DFT results

Formula, Space group, Case, Method, Remark, Result
CsK3Cd2Sn2, No. 6, Mössbauer signal from 119Sn nuclei, r²SCAN, -, average isomer shift relative to CaSnO3 or SnO2 2.08 mm/s
BiSnSe, No. 156, -, r²SCAN+rVV10, -, E_f -0.3 eV/atom
NiP2O7, No. 2, -, HSE06, -, theoretical energy band gap 1.1 eV
Au3Hg, No. 194, (10-13) surface plane, r²SCAN, -, work function φ 4.8 eV
Sc2CSe, P63/mmc, on the lattice of Y2CSe, HSE12s, -, theoretical energy band gap 0.5 eV
NbCuGe2, P4/nmm, -, r²SCAN, "metallic, and in good metals electrons carry most of the heat", bulk/shear modulus ratio 1.77; longitudinal wave velocity 5.70 km s⁻¹; S-wave velocity VS 3.24 km s⁻¹; Debye velocity 3.60 km s⁻¹; Debye temp. 433 K; theoretical minimum κL 1.1 W/mK
Rh2(SeO3)3, No. 176, at 600 K, r²SCAN, -, phonon thermal conductivity along the a axis 2.0 W/mK; lattice thermal conductivity κl in the b direction 2.0 W/mK; κL along c 5.7 W/mK
Cs3Mo4O4(PO4)3, No. 1, -, r²SCAN+U, -, average atomic basin volume of cesium from Bader analysis 38.4 Å3; average atomic basin volume of molybdenum from Bader analysis 12.0 Å3; average atomic basin volume of phosphorus from Bader analysis 2.9 Å3; average atomic basin volume of oxygen from Bader analysis 16.2 Å3
MnRh5S8, No. 216, -, r²SCAN, -, Curie temperature TC 469 K; mean-field transition temperature TMF 550 K; Weiss temperature -303 K; width of the magnon spectrum 127 meV; Dsw 2100 meV Å²; exchange stiffness 6.9 pJ/m
Fr4ZrSe4, No. 121, -, r²SCAN+rVV10, -, Zr–Se nearest-neighbor distance 2.54 Å; Fr–Se nearest-neighbor distance 3.69 Å
Na3SmBr6, No. 148, hafnium-on-samarium substitution, r²SCAN+rVV10 with HSE06 band edges, 4f levels left out, trap level Et − Ev (+/0) 3.91 eV; trap depth Ec − Et (+/0) 1.68 eV; trap level Et − Ev (0/-) 5.29 eV; trap depth Ec − Et (0/-) 0.30 eV
Pb4SnSeTe4, No. 166, -, PBEsol, -, harmonic mean of the directional hole effective masses 0.100 m_e; Hill-averaged shear modulus GH 28.48 GPa; modulus of elasticity (Hill average) 71.05 GPa; single-crystal elastic constant C11 83.46 GPa; single-crystal elastic constant C12 21.07 GPa
HoRh6Ge4, No. 187, -, r²SCAN, -, imaginary part of the dielectric constant due to interband transitions at 3 eV 14; imaginary part of the dielectric constant due to interband transitions at 5 eV 9.9
Pd8Ga2P, No. 12, -, r²SCAN, -, Pd–P nearest-neighbor distance 2.34 Å; Pd–Ga nearest-neighbor distance 2.47 Å
ZnAlInS2Te2, No. 5, -, PBEsol, -, effective mass of electrons 0.23 m_e
RbInPo, No. 63, "(0 0 1) surface plane, 8.3 Å film", PBEsol, -, surface IP 3.6 eV